First-principles data

crystal  symmetry  method  result
LaIn3O6  R3  HSE06  conventional cell volume (hexagonal axes) 409.5 Å³; number of formula units Z 3; volume per atom 13.65 Å³
thorianite (ThO$_{2}$)  -  HSE06  cell volume V (Z = 4) 173.8 Å³; volume per atom 14.48 Å³